DFT results

## monoclinic Ta$_2$CrSeS$_5$ [Cm]
r2SCAN+rVV10 results
vacuum level difference between the two sides of the monolayer: 0.14 eV
single-layer total magnetization: 2 μB per formula unit
out-of-plane distance between a layer's outermost nuclei: 3.21 angstrom
single-layer strain on separation from the parent crystal: 0.0 %
d$_{interlayer}$ (bulk): 6.20 angstrom
nearest atom-pair distance across the interlayer gap: 3.54 angstrom